| formula | space group | method | result |
|---|---|---|---|
| Fe6Rh9Sn5 | I-4, No. 82 | PBE | conventional cell volume 604.4 Å³; number of formula units Z 2 |
| YInN2 | I4_1/amd, No. 141 | LDA | unit cell volume (16 atoms) 211.3 Å³; volume per atom 13.21 Å³ |
| gallium arsenide | P6_3/mmc, No. 194 | GFN1-xTB (tight binding) | unit cell volume (Z = 2) 79.14 Å³ |
| Cu3AgBr4 | P-43m, No. 215 | GFN1-xTB (tight binding) | volume of the conventional unit cell 208.7 Å³; number of atoms in the cell 8; volume per atom 26.09 Å³ |
| WRuNi2 | I4/mmm, No. 139 | PBEsol | unit cell volume (Z = 2) 98.93 Å³ |
| ZrPdP | Pnma, No. 62 | r2SCAN | unit-cell volume 191.0 Å³; number of formula units Z 4; volume per atom 15.92 Å³ |
| In2Al3Bi5 | R3m | PET-OMat-S (machine-learned potential) | unit cell volume (hexagonal axes) 1086 Å³; number of formula units Z 3; volume per atom 36.20 Å³ |
| stannite-type CuZn2GaS4 | - | r2SCAN+rVV10 | unit cell volume 301.9 Å³; number of atoms in the cell 16 |
| Pb2SnF6 | C2/m, No. 12 | PBE | cell volume (36 atoms) 683.3 Å³; volume per atom 18.98 Å³ |
| calcium magnesium metasilicate | R-3, No. 148 | PET-OMAD-S (machine-learned potential) | unit cell volume (hexagonal axes) 334.4 Å³; number of atoms in the cell 30 |
| Cs2SnAs2O6 | P-3m1, No. 164 | r2SCAN | unit-cell volume (Z = 1) 202.2 Å³ |
| HgZnCdSSe2 | P1, No. 1 | LDA | unit cell volume 147.3 Å³; number of formula units Z 1 |